DFT results

r2SCAN meta-GGA run on tetragonal Ni2CuZn [I4/mmm, tetragonal] finished: mean Bader charge (Ni) = -0.13 e, mean Bader charge (Cu) = -0.02 e, mean Bader charge (Zn) = 0.28 e
r2SCAN+rVV10 run on Cs2FeCrS4 [Fddd] finished: mean Bader charge (Cs) = 0.83 e, mean Bader charge (Fe) = 1.04 e, mean Bader charge (Cr) = 1.29 e, mean Bader charge (S) = -1.00 e
r2SCAN meta-GGA run on hexagonal SrAuAs [P63/mmc, hexagonal] finished: mean Bader charge (Sr) = 1.48 e, mean Bader charge (Au) = -0.71 e, mean Bader charge (As) = -0.77 e
r2SCAN+rVV10 run on monoclinic Rb4AsH [C2/c, monoclinic] finished: mean Bader charge (Rb) = 0.68 e, mean Bader charge (As) = -1.94 e, mean Bader charge (H) = -0.80 e
r2SCAN meta-GGA run on orthorhombic CaZnF4 [Cmc21, orthorhombic] finished: mean Bader charge (Ca) = 1.72 e, mean Bader charge (Zn) = 1.51 e, mean Bader charge (F) = -0.81 e
r2SCAN+rVV10 run on LiGeBr3 [R3c] finished: mean Bader charge (Li) = 0.91 e, mean Bader charge (Ge) = 1.00 e, mean Bader charge (Br) = -0.64 e
r2SCAN+rVV10 run on rhombohedral PaHCl [R-3m, rhombohedral] finished: mean Bader charge (Pa) = 1.33 e, mean Bader charge (H) = -0.66 e, mean Bader charge (Cl) = -0.67 e
r2SCAN meta-GGA run on orthorhombic Mg2Pt5Si [Pbam, orthorhombic] finished: mean Bader charge (Mg) = 1.65 e, mean Bader charge (Pt) = -0.89 e, mean Bader charge (Si) = 1.14 e
r2SCAN meta-GGA run on hexagonal Tm3Ni13B2 [P6/mmm, hexagonal] finished: mean Bader charge (Tm) = 1.65 e, mean Bader charge (Ni) = -0.33 e, mean Bader charge (B) = -0.32 e
r2SCAN+rVV10 run on orthorhombic Sr2MnAlTe5 [Cmc21, orthorhombic] finished: mean Bader charge (Sr) = 1.48 e, mean Bader charge (Mn) = 0.98 e, mean Bader charge (Al) = 2.00 e, mean Bader charge (Te) = -1.19 e
r2SCAN meta-GGA run on orthorhombic YMn2Si3 [Cmcm, orthorhombic] finished: mean Bader charge (Y) = 1.66 e, mean Bader charge (Mn) = -0.03 e, mean Bader charge (Si) = -0.53 e
r2SCAN+rVV10 run on monoclinic C13H18N2O5 [P21, monoclinic] finished: mean Bader charge (C) = 0.45 e, mean Bader charge (H) = 0.15 e, mean Bader charge (O) = -1.19 e, mean Bader charge (N) = -1.31 e
r2SCAN+rVV10 run on C16H17ClO4 [P-1] finished: mean Bader charge (C) = 0.24 e, mean Bader charge (H) = 0.06 e, mean Bader charge (O) = -1.16 e, mean Bader charge (Cl) = -0.26 e
r2SCAN meta-GGA run on rhombohedral YHf4S8 [R-3m, rhombohedral] finished: mean Bader charge (Y) = 1.95 e, mean Bader charge (Hf) = 2.07 e, mean Bader charge (S) = -1.28 e
r2SCAN meta-GGA run on trigonal La2Rh3PdSn2 [P3m1, trigonal] finished: mean Bader charge (La) = 1.52 e, mean Bader charge (Rh) = -0.90 e, mean Bader charge (Pd) = -0.76 e, mean Bader charge (Sn) = 0.21 e
r2SCAN meta-GGA run on ZrPdPtZn [I-4m2] finished: mean Bader charge (Zr) = 1.76 e, mean Bader charge (Pd) = -0.66 e, mean Bader charge (Pt) = -1.30 e, mean Bader charge (Zn) = 0.20 e